Q: What does HSE06 give for C$_6$H$_{10}$CdCl$_4$N$_2$ (P2$_1$/c)?
A: The calculated minimum direct energy gap is 4.92 eV and the calculated electronic band gap E$_g$ with SOC included is 4.92 eV.

Q: What does HSE06 give for Ba$_2$AuP (Fm$\bar{3}$m)?
A: The calculated minimum direct energy gap is 1.31 eV, the mass per unit volume is 6.81 g cm⁻³ and the E$_{compound}$ − E$_{competing}$ phases is 55 meV atom⁻¹.

Q: What does HSE06 give for C$_{18}$H$_{14}$ClP (P$\bar{1}$)?
A: The calculated minimum direct energy gap is 4.20 eV and the calculated electronic band gap E$_g$ with SOC included is 4.17 eV.

Task: estimate the HSE06 result for CuMg$_2$GaS$_4$ (Pmn2$_1$).
Answer: calculated minimum direct energy gap 3.04 eV

Q: What does HSE06 give for Cu$_2$In$_2$TeS$_3$ (C2)?
A: The calculated minimum direct energy gap is 1.04 eV.

Q: What does HSE06 give for LuWB$_4$ (Pbam)?
A: The calculated minimum direct energy gap is 0.58 eV, the mass per unit volume is 10.86 g cm⁻³ and the E$_{compound}$ − E$_{competing}$ phases is -52 meV atom⁻¹.

Q: What does HSE06 give for Ca2BiScO6 (P21/c)?
A: The calculated minimum direct energy gap is 4.10 eV, the mass per unit volume is 5.59 g cm⁻³ and the E$_{compound}$ − E$_{competing}$ phases is -20 meV atom⁻¹.

Q: What does HSE06 give for Li$_4$Be$_3$(PO$_4$)$_3$Br sodalite?
A: The calculated minimum direct energy gap is 7.51 eV, the calculated electronic band gap E$_g$ with SOC included is 7.37 eV and the calculated E$_g$^dir (with SOC) is 7.37 eV.

Task: estimate the HSE06 result for CrF4 (P21/c).
Answer: calculated minimum direct energy gap 2.70 eV

Q: What does HSE06 give for La$_2$Th$_2$S$_7$ (Imm2)?
A: The calculated minimum direct energy gap is 1.67 eV, the calculated electronic band gap E$_g$ with SOC included is 1.33 eV and the calculated E$_g$^dir (with SOC) is 1.67 eV.

Task: estimate the HSE06 result for BaCu2SiSeS3 (P1).
Answer: calculated minimum direct energy gap 2.77 eV and calculated electronic band gap E$_g$ with SOC included 2.77 eV

Task: estimate the HSE06 result for BaAgRhCl6 (P312).
Answer: calculated minimum direct energy gap 2.93 eV and calculated electronic band gap E$_g$ with SOC included 2.82 eV

Task: estimate the HSE06 result for CuScSeS (P3m1).
Answer: calculated minimum direct energy gap 2.33 eV

Q: What does r²SCAN+rVV10 give for lead monosulfide (P6$_3$/mmc)?
A: The calculated minimum direct energy gap is 1.67 eV and the calculated electronic band gap E$_g$ with SOC included is 0.92 eV.
Experimentally, PbS (phase not stated) has a band gap of 0.41 eV (direct, bulk). Experimentally, PbS (rocksalt, Fm-3m) has a smallest direct gap of 0.41 eV (300 K).

Task: estimate the HSE06 result for CrPSe$_2$S$_2$ (C2/m).
Answer: calculated minimum direct energy gap 1.46 eV

Task: estimate the HSE06 result for TaNb$_7$O$_{20}$ (Immm).
Answer: calculated minimum direct energy gap 3.20 eV

Q: What does HSE06 give for KTlHgF$_6$ (P312)?
A: The calculated minimum direct energy gap is 4.30 eV, the calculated electronic band gap E$_g$ with SOC included is 4.04 eV and the calculated E$_g$^dir (with SOC) is 4.15 eV.

Q: What does HSE06 give for Cs2NaCrI6 (P-3m1)?
A: The calculated minimum direct energy gap is 2.07 eV and the calculated electronic band gap E$_g$ with SOC included is 1.87 eV.

Q: What does HSE06 give for RbPdAsS$_4$ (I4/mcm)?
A: The calculated minimum direct energy gap is 2.81 eV and the calculated electronic band gap E$_g$ with SOC included is 2.62 eV.

Q: What does HSE06 give for silver orthovanadate (C2/c)?
A: The calculated minimum direct energy gap is 2.42 eV.

Q: What does HSE06 give for SiH2Se (Pnna)?
A: The calculated minimum direct energy gap is 3.95 eV and the calculated electronic band gap E$_g$ with SOC included is 3.94 eV.

Q: What does r²SCAN+U give for lead nickel vanadate (I4$_1$cd)?
A: The calculated minimum direct energy gap is 3.18 eV.

Task: estimate the LC-ωPBE result for iodargyrite (silver monoiodide) (geometry from r2SCAN plus rVV10 nonlocal correlation).
Answer: calculated minimum direct energy gap 7.26 eV
As measured, it has a band gap of 2.8 eV (wurtzite, 300 K).

Task: estimate the r2SCAN result for BeZnSi$_2$As$_4$ (I$\bar{4}$).
Answer: calculated minimum direct energy gap 1.44 eV

Q: What does HSE06 give for NaSr$_3$Y(PO$_4$)$_3$F (P$\bar{3}$)?
A: The calculated minimum direct energy gap is 7.32 eV and the calculated electronic band gap E$_g$ with SOC included is 7.28 eV.

Task: estimate the HSE06 result for Na2TeI6 (P312).
Answer: calculated minimum direct energy gap 2.67 eV and calculated electronic band gap E$_g$ with SOC included 2.12 eV

Task: estimate the HSE06 result for C$_{17}$H$_{11}$N$_3$ (P$\bar{1}$).
Answer: calculated minimum direct energy gap 3.04 eV and calculated electronic band gap E$_g$ with SOC included 2.99 eV

Task: estimate the HSE06 result for Ge5Te4S (Imm2).
Answer: calculated minimum direct energy gap 0.69 eV, calculated electronic band gap E$_g$ with SOC included 0.47 eV and calculated E$_g$^dir (with SOC) 0.60 eV

Task: estimate the HSE06 result for Sr3SnSe2S2 (Cm).
Answer: calculated minimum direct energy gap 1.12 eV

Q: What does HSE06 give for KRaAmWO6 (F-43m)?
A: The calculated minimum direct energy gap is 2.28 eV.

Q: What does r²SCAN+rVV10 give for Ba(IO$_3$)F (P2$_1$/c)?
A: The calculated minimum direct energy gap is 3.99 eV and the calculated electronic band gap E$_g$ with SOC included is 3.89 eV.

Task: estimate the HSE06 result for ZrOTe (P4/nmm).
Answer: calculated minimum direct energy gap 1.57 eV